Calculated properties

Formula & Functional & Remark & VBO (film − the substrate) [eV] & CBO (film − the substrate) [eV] \\
\hline
P63/mmc LiNbO2(0001) on Ibam SiSe2(100) & r²SCAN+rVV10 with HSE06 band edges & - & 2.50 & 2.20 \\
CaMoO4(001) (I4_1/a)/Si(110) (Fd-3m) heterostructure, lattice match 3 & r²SCAN+rVV10 with HSE06 band edges & - & -3.76 & -0.0606 \\
P21/m V2O5(001) on P63mc InN(0001)A & r²SCAN+rVV10 with HSE06 band edges & - & -1.10 & 1.05 \\
RuSe2(100) (Pa-3)/MoO3(100) (Pnma) heterostructure & r²SCAN+rVV10 with HSE06 band edges & - & 2.00 & 0.03 \\
I-42d ZnGeP2(100) on I-42d ZnSiAs2(100), fit 3 & r²SCAN+rVV10 & not checked against measurements & -0.21 & -0.14 \\
K2PtCl4(201) (P4/mmm)/HfO2(10-1) (P2_1/c) heterostructure & r²SCAN+rVV10 with HSE06 band edges & - & 0.89 & -1.70 \\
P63/mmc BN(0001) on R-3m Sr2NBr(10-14) & r²SCAN+rVV10 with HSE06 band edges & - & -3.50 & -0.86 \\
CdSe(110) (F-43m)/CdZnTe2(112) (P-4m2) [zincblende (110)] heterostructure & r²SCAN+rVV10 & not checked against measurements & -0.82 & -1.02 \\